Calculated properties

InGeSb (P63mc) by r2SCAN+rVV10 → magnetic moment 0.00 μB per formula unit
HfOsTe (F-43m) by r2SCAN+rVV10 → magnetic moment 0.00 μB per formula unit
tetragonal Al7Cd16Ag8SbS32 (I-42m) by r2SCANh → magnetic moment 0.00 μB per formula unit
hexagonal Pd3Fe (P63/mmc) by PBE → magnetic moment 4.2 μB per formula unit
tetragonal UAsS (I4/mmm) by MS-PBEl → magnetic moment 2.19 μB per formula unit
orthorhombic CoHfY2 (Pnma) by r2SCAN → magnetic moment 0.00 μB per formula unit
trigonal AlGa2InTe4 (P3m1) by r2SCAN+rVV10 → magnetic moment 0.00 μB per formula unit
hexagonal LiKO (P63/mmc) by r2SCAN → magnetic moment 0.00 μB per formula unit